DFT results

Measurements on AsGa (F-43m) find a standard entropy of 64.2 J/(mol K) (298 K). According to r²SCAN, SC16 AsGa in Pa-3 has a vibrational entropy (50 K) of 7.2 J/(mol K), a vibrational entropy (100 K) of 22.6 J/(mol K), a vibrational entropy (200 K) of 49.0 J/(mol K), a vibrational entropy (298 K) of 67.0 J/(mol K), a vibrational entropy (600 K) of 100.8 J/(mol K) and a vibrational entropy (1000 K) of 126.0 J/(mol K).